Formula	Symmetry	System	Method	Result	expt.
Li2EuGeS4	I-42m	T/K = 300	r²SCAN	third-order anharmonic force in classically sampled thermal configurations as a percent of the harmonic force 19; percent of heat-carrying phonon scattering due to four-phonon processes 7; percentage of κ_lat carried by phonon coherences 6	-
MnO2	R-3m	-	r²SCAN+U+rVV10 shifted to the HSE06 gap	RI (long-wavelength limit) 2.49; electronic contribution to the dielectric constant 6.18; index of refraction at 589 nm 2.64; long-wavelength birefringence 0.510; optical birefringence at 589 nm 0.584; Abbe's number 13	MnO2 (pyrolusite, P42/mnm): refractive index 2.4 (at 589 nm)
tetragonal Sr4P2O(001) with a cubic Ca3SnO(100) overlayer	-	-	r²SCAN+rVV10 with HSE06 band edges	valence-band edge of Ca3SnO above that of Sr4P2O 2.64 eV; conduction-band edge of Ca3SnO above that of Sr4P2O 0.971 eV	-
(1 0 0) MgAg2TiSe4 surface	I-4	8.9 Å thick film	HSE	surface IP 6.53 eV	-